Calculated properties

r²SCAN gives AuAg<sub>3</sub> [I4/mmm] an energy above the convex hull of 0.0 meV/atom, an E<sub>coh</sub> per atom of 3.07 eV/atom, a density of states at the Fermi level of 0.25 per eV per atom, a bare Sommerfeld coefficient of 2.36 mJ/(mol K²), a calculated density of 12.47 g/cm^3 and a ΔE<sub>f</sub> with SOC of -0.056 eV/atom. r²SCAN gives IrGa5 [I4/mcm] an energy above the convex hull of 2 meV/atom, an E<sub>coh</sub> per atom of 3.84 eV/atom, a density of states at the Fermi level of 0.32 per eV per atom, a bare Sommerfeld coefficient of 4.56 mJ/(mol K²), a calculated density of 8.87 g/cm^3 and a ΔE<sub>f</sub> with SOC of -0.281 eV/atom. r2SCAN+rVV10 gives Y<sub>4</sub>SbAs<sub>2</sub> [Cmcm] an energy above the convex hull of 41 meV/atom, an E<sub>coh</sub> per atom of 5.19 eV/atom, a density of states at the Fermi level of 0.55 per eV per atom, a bare Sommerfeld coefficient of 9.10 mJ/(mol K²), a calculated density of 5.51 g/cm^3 and a ΔE<sub>f</sub> with SOC of -1.432 eV/atom. r2SCAN+rVV10 gives Y6NiBi2 [P-62m] an energy above the convex hull of 4 meV/atom, an E<sub>coh</sub> per atom of 4.63 eV/atom, a density of states at the Fermi level of 0.55 per eV per atom, a bare Sommerfeld coefficient of 11.70 mJ/(mol K²), a calculated density of 6.73 g/cm^3 and a ΔE<sub>f</sub> with SOC of -0.608 eV/atom.